First-principles data

Task: estimate the GGA-PBEsol result for tetragonal MgIrAgIn [P4$_2$/mmc].
Answer: cell volume 133.7 Å³, number of atoms in the cell 8 and volume per atom 16.72 Å³

Task: estimate the r²SCAN result for orthorhombic BaCaHf$_2$O$_6$ [Imm2].
Answer: cell volume 274.9 Å³, number of formula units Z 2 and volume per atom 13.74 Å³

Task: estimate the GGA-PBEsol result for monoclinic ordered BaMg$_2$Se$_{2.5}$S$_{0.5}$ [C2].
Answer: conventional cell volume 604.9 Å³ and number of atoms in the cell 24

Task: estimate the LDA+SOC result for Fr2RbH3 [I4/mmm].
Answer: cell volume (Z = 2) 334.8 Å³ and volume per atom 27.90 Å³

Task: estimate the HSE result for monoclinic CaMoN$_3$ [C2/m].
Answer: cell volume V (Z = 4) 277.6 Å³

Q: What does GGA-PBEsol give for cementite-type Pd$_3$P?
A: The unit cell volume (16 atoms) is 228.3 Å³.

Q: What does r2SCAN+U give for orthorhombic K$_3$AgCrO$_5$ [Cmcm]?
A: The conventional cell volume is 756.0 Å³ and the number of formula units Z is 4.

Task: estimate the vdW-DF-cx result for monoclinic InAsSe [C2/m].
Answer: conventional cell volume (Z = 4) 304.8 Å³

Task: estimate the r²SCAN result for Re5Os2B4 [R-3m].
Answer: unit cell volume (hexagonal axes) 383.5 Å³ and number of formula units Z 3

Q: What does MACE-MPA-0 (machine-learned potential) give for Mg2Sc2O5 [P63/mmc]?
A: The cell volume V (Z = 2) is 225.5 Å³ and the volume per atom is 12.53 Å³.

Task: estimate the non-SCC DFTB (tight binding) result for hexagonal SiC [P6$_3$/mmc].
Answer: volume of the conventional unit cell 46.02 Å³ and number of atoms in the cell 4

Task: estimate the GFN1-xTB (tight binding) result for Mo3SSe5 [P3m1] (remark: doubtful: it relaxed to a cell whose proportions differ from the given one's by over 8%).
Answer: unit cell volume (Z = 1) 178.7 Å³

Q: What does HSE give for monoclinic Sb$_2$Ti$_4$O$_{11}$ [C2/m]?
A: The volume of the unit cell (34 atoms) is 408.7 Å³.

Task: estimate the rev-vdW-DF2 result for Ge2Bi2Te5 [R3m].
Answer: volume of the conventional unit cell (hexagonal axes) 859.1 Å³ and number of atoms in the cell 27

Task: estimate the r2SCAN+rVV10+SOC result for monoclinic HfSn$_3$S$_5$Se$_3$ [Pm].
Answer: unit cell volume (Z = 1) 292.0 Å³

Q: What does GGA-PBEsol give for monoclinic ordered Hg$_{0.5}$Mg$_{0.5}$S$_{0.25}$Se$_{0.75}$ [Cm]?
A: The unit-cell volume is 426.8 Å³ and the number of atoms in the cell is 16.

Q: What does rigid-ion Morse (force field) give for rutile GeO2 [P42/mnm]?
A: The conventional cell volume (Z = 2) is 56.42 Å³.

Q: What does r²SCAN give for CsCl-type LaCd [Pm-3m]?
A: The unit cell volume is 60.70 Å³ and the number of formula units Z is 1.

Q: What does MACE-MPA-0 (machine-learned potential) give for antiferrodistortive SrTiO$_3$?
A: The volume of the conventional unit cell (20 atoms) is 245.0 Å³.

Q: What does GGA-PBEsol give for orthorhombic NiCu [Cmmm]?
A: The unit cell volume (4 atoms) is 43.29 Å³.

Q: What does PBE+rVV10L give for trigonal Mo$_2$Se$_3$Te [P3m1]?
A: The volume of the unit cell is 131.2 Å³ and the number of formula units Z is 1.

Q: What does GGA-PBEsol give for monoclinic Sc$_4$InGa$_3$N$_8$ [P2/m]?
A: The cell volume V is 174.0 Å³, the number of formula units Z is 1 and the volume per atom is 10.87 Å³.

Q: What does r²SCAN give for trigonal Ba$_3$Ca$_2$O$_5$ [P3]?
A: The unit cell volume is 1491 Å³ and the number of formula units Z is 8.

Q: What does r²SCAN give for rhombohedral AuSiP [R3m]?
A: The unit-cell volume (hexagonal axes) is 182.9 Å³ and the number of formula units Z is 3.

Q: What does r2SCAN+U give for monoclinic Na$_2$MgGeO$_4$ [P2/m]?
A: The volume of the unit cell (Z = 1) is 81.60 Å³.

Q: What does CHGNet 0.3.0 (machine-learned potential) give for hexagonal AlCo [P-6m2]?
A: The cell volume V is 24.74 Å³, the number of formula units Z is 1 and the volume per atom is 12.37 Å³.

Q: What does BLYP give for LiBH4 [Pnma] (remark: it relaxed far from the starting structure)?
A: The cell volume is 227.5 Å³ and the number of formula units Z is 4.

Q: What does PBEsol+D4 give for tetragonal ordered Zn$_{0.5}$Cd$_{0.5}$O [P4/mmm]?
A: The unit-cell volume (4 atoms) is 45.32 Å³.

Task: estimate the GGA-PBEsol result for rhombohedral ZrInSeS [R3m].
Answer: unit-cell volume (hexagonal axes) 271.8 Å³ and number of atoms in the cell 12

Q: What does LDA give for orthorhombic InSc$_2$N$_3$ [Immm]?
A: The unit cell volume is 137.1 Å³ and the number of formula units Z is 2.

Task: estimate the r2SCAN+rVV10 result for trigonal Ba$_2$NiLi$_3$Si$_2$ [P3m1].
Answer: conventional cell volume 178.0 Å³ and number of atoms in the cell 8

Q: What does PBE+D3 give for Na3OCl [Pm-3m]?
A: The cell volume V (5 atoms) is 90.57 Å³.